First-principles data

- tetragonal Cd₅OS₄ (I4̄m2): r2SCAN+rVV10 volume of the conventional unit cell 456.2 Å³, number of atoms in the cell 20, volume per atom 22.81 Å³
- FeGa3 (P42/mnm): GGA-PBEsol unit cell volume 246.3 Å³, number of atoms in the cell 16
- orthorhombic SnVTa (Imma): LAK unit cell volume (12 atoms) 217.6 Å³
- Ni4In3 (I4/mmm): r²SCAN unit cell volume 212.5 Å³, number of formula units Z 2
- TiTcGa (I4mm): r²SCAN conventional cell volume (6 atoms) 88.86 Å³
- monoclinic VAlBe₂N₄ (Pc): r²SCAN cell volume (16 atoms) 145.4 Å³
- MgZrCo2 (Fm-3m): PET-OMat-S (machine-learned potential) conventional cell volume 234.3 Å³, number of atoms in the cell 16
- tetragonal ordered HgSe₀.₅Te₀.₅ (I4̄2m): GGA-PBEsol cell volume V 1014 Å³, number of atoms in the cell 32, volume per atom 31.68 Å³
- zircon-type yttrium arsenate (I4₁/amd): GGA-PBEsol volume of the conventional unit cell 314.3 Å³, number of atoms in the cell 24, volume per atom 13.09 Å³
- trigonal MnGe₄Te₂ (P3̄m1): r2SCAN+rVV10 volume of the unit cell 179.5 Å³, number of atoms in the cell 7, volume per atom 25.64 Å³
- tetragonal Cu₂PdHf₂ (I4/mmm): r²SCAN volume of the conventional unit cell 161.8 Å³, number of atoms in the cell 10
- tetragonal CuMg (P4/mmm): r2SCAN-L unit cell volume (Z = 1) 30.40 Å³
- Y4InS3 (I4/mmm): r²SCAN unit-cell volume 375.6 Å³, number of formula units Z 2, volume per atom 23.48 Å³
- monoclinic Mn₆Ni₃CdF₂₀ (P2): r2SCAN+U unit cell volume (30 atoms) 374.4 Å³, volume per atom 12.48 Å³
- tetragonal CaGeO₂S (P4mm): LAK conventional cell volume (5 atoms) 75.15 Å³
- BaSrSi4 (P6/mmm): r²SCAN cell volume 286.0 Å³, number of atoms in the cell 12